Calculated properties

Compound & Symmetry & Theory & Electron effective mass along a [m_e] & m_e*[010] [m_e] & Electron effective mass along the c axis [m_e] \\
\hline
orthorhombic Cs₂Ni₃S₄ & Fmmm & DFT (r2SCAN) & 0.81 & 1.8 & 3.5 \\